DFT results

IrZn2Si (P63/mmc); r²SCAN; avg. Im ε_inter for λ from 800 to 2500 nm: 8.6
Mg2PdAu2 (C2/m); r²SCAN; avg. Im ε_inter for λ from 800 to 2500 nm: 46
Ba6MgAg5 (Cmmm); r²SCAN; avg. Im ε_inter for λ from 800 to 2500 nm: 8.2
PtAu5Zn6 (Immm); r²SCAN; avg. Im ε_inter for λ from 800 to 2500 nm: 20
VCuZn2 (P4/mmm); r²SCAN; avg. Im ε_inter for λ from 800 to 2500 nm: 20
Co2Pt (Immm); r²SCAN; avg. Im ε_inter for λ from 800 to 2500 nm: 48
V4WRu5 (P4/mmm); r²SCAN; avg. Im ε_inter for λ from 800 to 2500 nm: 49
ScHf3Ge4 (Pm); r²SCAN; avg. Im ε_inter for λ from 800 to 2500 nm: 30
Sc3NiPt2In3 (P-62m); r²SCAN; avg. Im ε_inter for λ from 800 to 2500 nm: 26